Q: What does r2SCAN meta-GGA give for Zr₂AuAg [P4mm]?
A: The cell volume (4 atoms) is 79.75 Å³ and the volume per atom is 19.94 Å³.

Task: estimate the DFT (PBEsol) result for AuAg₃ [Fmmm].
Answer: unit cell volume (Z = 4) 267.4 Å³